DFT results

At the r²SCAN level, Sn$_{10}$Ni$_{4}$Yb$_{5}$ in #127 shows a density of states at the Fermi energy of 0.74 per eV per atom. According to r²SCAN, LaGeSi in #74 has a shear modulus μ of 24.8 GPa, a tensile modulus of 67.1 GPa, a Poisson coefficient of 0.35, a theoretical density of 5.79 g/cm³, a bulk modulus of 75.0 GPa and a universal anisotropy index A^U of 1.2.